Computed values

Q: What does HSE06 give for substitutional chlorine on the oxygen site (ClO) in amorphous SiO2 (mean over sites) (remark: this method failed its lab check; a learned potential made the glass; HSE06 spreads holes too much in silica; the carrier often lies away from the defect)?
A: The transition level ε(+1/0) measured from the VBM is 5.00 eV and the transition level ε(+1/0) measured down from the CBM is 2.49 eV.

Q: What does HSE06 give for the hydrogen interstitial (H_{i}) in RbIn5S8 (rubidium indium sulfide) (space group C2/m) (remark: further charges may be stable)?
A: The transition level ε(+1/0) measured from the VBM is 2.33 eV and the transition level ε(+1/0) measured down from the CBM is 0.00 eV.

Q: What does DD-RSH-CAM give for Li on Cd's site in Cd2GeSiAs4 (space group I-4) (site 2c at 0 0.5 0.25)?
A: The transition level ε(0/-1) measured from the VBM is 0.02 eV and the transition level ε(0/-1) measured down from the CBM is 1.08 eV.

Task: estimate the HSE06 result for Sr vacancy in Ba6SrZr(BO3)6 (space group R-3).
Answer: transition level ε(0/-2) measured from the VBM 1.10 eV and transition level ε(0/-2) measured down from the CBM 4.77 eV